Computed values

r²SCAN predicts that rhombohedral intermetallic YRh3 [#166] has a hyperbolic bandwidth of 0.00 eV and a mean ε2 over 800–2500 nm (interband only, no Drude term) of 59.
r²SCAN gives rhombohedral intermetallic Ni2CuAuZn4 [#166] a hyperbolic bandwidth of 0.00 eV and a mean ε2 over 800–2500 nm (interband only, no Drude term) of 22.
r²SCAN predicts that La6Zn5Ge [Cmmm] has a hyperbolic bandwidth of 0.00 eV and a mean ε2 over 800–2500 nm (interband only, no Drude term) of 38.
r²SCAN predicts that orthorhombic intermetallic La2MgGa [#63] has a hyperbolic bandwidth of 0.00 eV and a mean ε2 over 800–2500 nm (interband only, no Drude term) of 41.
r²SCAN gives tetragonal strontium platinum copper silicide Sr2Pt3CuSi4 [#115] a hyperbolic bandwidth of 0.00 eV and a mean ε2 over 800–2500 nm (interband only, no Drude term) of 37.
r²SCAN gives tetragonal intermetallic Mg2Au3Bi [#123] a hyperbolic bandwidth of 0.00 eV and a mean ε2 over 800–2500 nm (interband only, no Drude term) of 38.
r2SCAN+rVV10 predicts that orthorhombic intermetallic Sr4Ni [#64] has a hyperbolic bandwidth of 0.00 eV and a mean ε2 over 800–2500 nm (interband only, no Drude term) of 33.
r²SCAN gives Ag2Zn2Ga5 [P-1] a hyperbolic bandwidth of 0.00 eV and a mean ε2 over 800–2500 nm (interband only, no Drude term) of 58.
r²SCAN predicts that tetragonal scandium aluminum germanide ScAlGe2 [#123] has a hyperbolic bandwidth of 0.00 eV and a mean ε2 over 800–2500 nm (interband only, no Drude term) of 43.
r²SCAN predicts that tetragonal intermetallic MnCuZn2 [#123] has a hyperbolic bandwidth of 0.00 eV and a mean ε2 over 800–2500 nm (interband only, no Drude term) of 42.
r²SCAN predicts that rhombohedral intermetallic Ti2V3Mn [#166] has a hyperbolic bandwidth of 0.00 eV and a mean ε2 over 800–2500 nm (interband only, no Drude term) of 48.
r²SCAN predicts that tetragonal intermetallic VMn2Fe5 [#139] has a hyperbolic bandwidth of 0.00 eV and a mean ε2 over 800–2500 nm (interband only, no Drude term) of 45.
r²SCAN predicts that monoclinic Au2Y6Se3S [#12] has a hyperbolic bandwidth of 0.00 eV and a mean ε2 over 800–2500 nm (interband only, no Drude term) of 22.
r²SCAN gives Ni5Cu6Zn [Cmmm] a hyperbolic bandwidth of 0.00 eV and a mean ε2 over 800–2500 nm (interband only, no Drude term) of 48.
r²SCAN gives YPdAg2 [Cmcm] a hyperbolic bandwidth of 0.00 eV and a mean ε2 over 800–2500 nm (interband only, no Drude term) of 36.
r²SCAN predicts that Mg8Zr [I4/mmm] has a hyperbolic bandwidth of 0.00 eV and a mean ε2 over 800–2500 nm (interband only, no Drude term) of 55.
r²SCAN predicts that tetragonal intermetallic CaSc2Pd3 [#123] has a hyperbolic bandwidth of 0.00 eV and a mean ε2 over 800–2500 nm (interband only, no Drude term) of 24.
r²SCAN predicts that orthorhombic intermetallic Ca2NiRhZn [#44] has a hyperbolic bandwidth of 0.00 eV and a mean ε2 over 800–2500 nm (interband only, no Drude term) of 27.
r²SCAN gives orthorhombic magnesium scandium zirconium sulfide MgScZrS4 [#74] a hyperbolic bandwidth of 0.31 eV and a mean ε2 over 800–2500 nm (interband only, no Drude term) of 1.2.
r²SCAN gives Sc2Ga3Sn3 [Pmmm] a hyperbolic bandwidth of 0.00 eV and a mean ε2 over 800–2500 nm (interband only, no Drude term) of 55.
r²SCAN predicts that hexagonal intermetallic LaYRh4Sn2 [#187] has a hyperbolic bandwidth of 0.00 eV and a mean ε2 over 800–2500 nm (interband only, no Drude term) of 36.
r²SCAN gives tetragonal intermetallic Ti2FeRh [#123] a hyperbolic bandwidth of 0.00 eV and a mean ε2 over 800–2500 nm (interband only, no Drude term) of 32.
r²SCAN gives monoclinic nickel aluminum silicide Ni4AlSi [#12] a hyperbolic bandwidth of 0.00 eV and a mean ε2 over 800–2500 nm (interband only, no Drude term) of 20.
r2SCAN+rVV10 predicts that tetragonal tin antimonide [#107] has a hyperbolic bandwidth of 0.39 eV and a mean ε2 over 800–2500 nm (interband only, no Drude term) of 14.
r²SCAN gives Pd4Sn3Ge [Pm] a hyperbolic bandwidth of 0.00 eV and a mean ε2 over 800–2500 nm (interband only, no Drude term) of 32.
r²SCAN gives monoclinic intermetallic Mg8Ga2Sn [#12] a hyperbolic bandwidth of 0.00 eV and a mean ε2 over 800–2500 nm (interband only, no Drude term) of 40.
r²SCAN gives orthorhombic silver selenide Ag5Se [#65] a hyperbolic bandwidth of 0.00 eV and a mean ε2 over 800–2500 nm (interband only, no Drude term) of 15.
r²SCAN gives orthorhombic vanadium [#70] a hyperbolic bandwidth of 0.00 eV and a mean ε2 over 800–2500 nm (interband only, no Drude term) of 36.
r²SCAN gives SrPdPtAl2 [P4/nmm] a hyperbolic bandwidth of 0.00 eV and a mean ε2 over 800–2500 nm (interband only, no Drude term) of 41.
r²SCAN predicts that monoclinic intermetallic Sr3ZnAl3 [#12] has a hyperbolic bandwidth of 0.00 eV and a mean ε2 over 800–2500 nm (interband only, no Drude term) of 25.
r²SCAN gives orthorhombic intermetallic Mg6ZnSn [#38] a hyperbolic bandwidth of 0.00 eV and a mean ε2 over 800–2500 nm (interband only, no Drude term) of 80.
r2SCAN+rVV10 predicts that tetragonal In4As3S [#121] has a hyperbolic bandwidth of 0.00 eV and a mean ε2 over 800–2500 nm (interband only, no Drude term) of 2.3.